[r²SCAN] Zr3MnNi8 [R3m]: ΔE_hull = 12 meV per atom, cohesive energy = 5.20 eV per atom, DOS(EF) = 0.59 per eV per atom, Sommerfeld parameter γ from the bare DOS at EF = 16.7 mJ/(mol K²), theoretical density = 8.30 g/cm^3
[r²SCAN] Ru5RhAl6 [Cmmm]: ΔE_hull = 2 meV per atom, cohesive energy = 5.68 eV per atom, DOS(EF) = 0.68 per eV per atom, Sommerfeld parameter γ from the bare DOS at EF = 19.2 mJ/(mol K²), theoretical density = 8.05 g/cm^3
[r²SCAN] La2RhGa2 [C2/m]: ΔE_hull = 51 meV per atom, cohesive energy = 4.57 eV per atom, DOS(EF) = 0.73 per eV per atom, Sommerfeld parameter γ from the bare DOS at EF = 8.60 mJ/(mol K²), theoretical density = 6.98 g/cm^3
[r²SCAN+rVV10] Ta2MoS6 [Cm]: ΔE_hull = 15 meV per atom, cohesive energy = 5.69 eV per atom, DOS(EF) = 0.42 per eV per atom, Sommerfeld parameter γ from the bare DOS at EF = 9.00 mJ/(mol K²), theoretical density = 6.32 g/cm^3, E_form (SOC) = -1.119 eV per atom
[r²SCAN] Sc2NiP [P21/m]: ΔE_hull = 37 meV per atom, cohesive energy = 5.08 eV per atom, DOS(EF) = 0.24 per eV per atom, Sommerfeld parameter γ from the bare DOS at EF = 2.28 mJ/(mol K²), theoretical density = 4.44 g/cm^3
[r²SCAN] Sr2TaN3 [C2/c]: isochoric molar heat capacity at 50 K = 31.8 J/(mol K), isochoric molar heat capacity at 100 K = 68.4 J/(mol K), isochoric molar heat capacity at 200 K = 104.4 J/(mol K), isochoric molar heat capacity at 298 K = 121.8 J/(mol K), isochoric molar heat capacity at 600 K = 140.4 J/(mol K), isochoric molar heat capacity at 1000 K = 145.8 J/(mol K)
[r²SCAN, harmonic, at constant volume] Ti2CuN [P6_3/mmc]: harmonic vibrational heat capacity at 298 K calculated with r2SCAN = 81.6 J/(mol K)
[r²SCAN] MgHf2O5 [Cmcm]: average atomic volume at 300 K = 13.36 Å³/atom, mass density at 300 K = 7.17 g/cm^3, bulk modulus without zero-point or thermal effects = 159 GPa, bulk modulus K at T = 0 K = 156 GPa, bulk modulus K at T = 300 K = 155 GPa, heat capacity Cp at 300 K = 153.6 J/(mol K)
[r²SCAN] wurtz-stannite Ag2CdSiS4: bulk modulus K at T = 0 K = 59 GPa, bulk modulus K at T = 300 K = 58 GPa, heat capacity Cp at 300 K = 180.0 J/(mol K), specific heat c at T = 300 K = 0.371 J g⁻¹ K⁻¹
[r²SCAN] Cu6Sn5 with 5/12 of the Cu sublattice occupied by Co and 5/10 of the Sn sublattice by Sb: ΔV/V on formation from the elements = -12.9 %, ΔHf = -0.0257 eV/atom, E(compound) − E(competing phases) = 0.044 eV/atom
[r²SCAN] Nb4W2Ge3C3 [C2/c]: ΔE_hull = 60 meV per atom, cohesive energy = 6.71 eV per atom, DOS(EF) = 0.46 per eV per atom, Sommerfeld parameter γ from the bare DOS at EF = 13.1 mJ/(mol K²), theoretical density = 9.85 g/cm^3, E_form (SOC) = -0.360 eV per atom
[r²SCAN] Sr4PdTi3O12 [P-1]: entropy of lattice vibrations at 50 K = 28 J/(mol K), entropy of lattice vibrations at 100 K = 110 J/(mol K), entropy of lattice vibrations at 200 K = 286 J/(mol K), entropy of lattice vibrations at 298 K = 432 J/(mol K), entropy of lattice vibrations at 600 K = 740 J/(mol K), entropy of lattice vibrations at 1000 K = 984 J/(mol K)